Simulation summary

As measured, SrTeO3 (phase not stated) has a density of 4.82 g/cm³. According to DFT-r2SCAN, SrTeO3 (space group No. 14) has a crystallographic density Dx of 5.09 g/cm3, an energy relative to competing phases of -11 meV atom⁻¹ and a cohesive energy of 4.62 eV per atom.
Experiment gives Mn3P2 (phase not stated) a density of 5.12 g/cm³ (291 K). At the DFT-r2SCAN level, Mn3P2 (space group No. 137) shows a crystallographic density Dx of 4.12 g/cm3 and a cohesive energy of 3.82 eV per atom.
Measurements on Co3O4 (Fd-3m) find a density of 6.07 g/cm³ (spinel). According to r2SCAN+U, Co3O4 (space group Fd-3m) has a crystallographic density Dx of 6.05 g/cm3.
At the DFT-PBE level, YF2 (space group Fm-3m) shows a crystallographic density Dx of 4.79 g/cm3, an energy relative to competing phases of 379 meV atom⁻¹, a cohesive energy of 5.45 eV per atom and a D(EF) of 0.26 per eV per atom.
According to DFT-r2SCAN, RbPb2Ta3O10 (space group No. 38) has a crystallographic density Dx of 8.34 g/cm3 and a cohesive energy of 6.27 eV per atom.
At the DFT-r2SCAN level, Hf6OsBi2 (space group No. 189) shows a crystallographic density Dx of 14.12 g/cm3, an energy relative to competing phases of 9 meV atom⁻¹, a cohesive energy of 5.95 eV per atom and a D(EF) of 0.58 per eV per atom.
According to DFT-PBEsol, ZrHgZn (space group No. 186) has a crystallographic density Dx of 10.56 g/cm3 and a D(EF) of 0.35 per eV per atom.
According to r2SCAN+U, Li3FeNbO5 (space group P1) has a crystallographic density Dx of 4.45 g/cm3 and an energy relative to competing phases of 34 meV atom⁻¹.
At the DFT-PBE level, Y2Hf3Zr2O13 (space group No. 1) shows a crystallographic density Dx of 7.54 g/cm3, an energy relative to competing phases of 9 meV atom⁻¹ and a cohesive energy of 7.52 eV per atom.
At the DFT-PBE level, chalcopyrite CuBSe2 (space group I-42d) shows a crystallographic density Dx of 5.58 g/cm3 and a cohesive energy of 3.87 eV per atom.
According to r2SCAN+D4, I3Cl (space group No. 2) has a crystallographic density Dx of 4.35 g/cm3.
At the DFT-r2SCAN level, Li2ZrN2 (space group No. 164) shows a crystallographic density Dx of 4.36 g/cm3 and an energy relative to competing phases of -110 meV atom⁻¹.
At the DFT-r2SCAN level, Lu2SnS4 (space group No. 227) shows a crystallographic density Dx of 5.40 g/cm3, an energy relative to competing phases of 76 meV atom⁻¹ and a cohesive energy of 5.12 eV per atom.
According to r2SCAN+U, MnPd2O6 (space group No. 162) has a crystallographic density Dx of 5.75 g/cm3.
According to DFT-r2SCAN, TlNbO4 (space group No. 13) has a crystallographic density Dx of 7.79 g/cm3, an energy relative to competing phases of -28 meV atom⁻¹ and a cohesive energy of 5.35 eV per atom.
At the DFT-r2SCAN level, CsAgHgSe2 (space group No. 67) shows a crystallographic density Dx of 6.70 g/cm3, an energy relative to competing phases of 30 meV atom⁻¹ and a cohesive energy of 2.45 eV per atom.